Formula, Symmetry, Functional, Remark, Result
AlGe2Bi, I-42d, r²SCAN+rVV10, -, total spin moment 0.00 μB per formula unit
hexagonal ZrTiInC, "P6_3mc, no. 186", DFT-PBEsol, -, magnetic moment per formula unit 0.00 μB
orthorhombic CaMnO3, "Cmcm, no. 63", B3LYP, other calculations of this phase find no net moment, magnetic moment per formula unit 3.0 μB
monoclinic ZrTiNi2P2, "P2_1/m, no. 11", DFT-r2SCAN, -, magnetic moment 0.00 μB/formula unit
Ni3NbO6, P-1, r²SCAN+U, -, total magnetic moment per formula unit 0.00 μB
monoclinic ZnNbF6, "P2_1/c, no. 14", DFT-r2SCAN, the magnetic order is undecided, net magnetic moment 1.00 μB per formula unit
monoclinic LiDyO2, "P2_1/c, no. 14", DFT-HSE06, 4f moments left out, total magnetization 0.00 μB per formula unit
tetragonal Ca11Bi2O11, "I4/mmm, no. 139", rev-vdW-DF2, -, net magnetic moment 0.00 μB/formula unit
HfMo2, Fd-3m, PBE+D3, -, total spin moment 0.00 μB/formula unit
orthorhombic BaCu2P4, "Fddd, no. 70", r²SCAN+rVV10, -, magnetic moment 0.00 μB per formula unit
monoclinic NaFeIr2O8, "C2/c, no. 15", r²SCAN+U, -, total spin moment per formula unit 0.00 μB
orthorhombic BaSrSi2, "Pmmn, no. 59", DFT-PBE, -, magnetic moment 0.00 μB per formula unit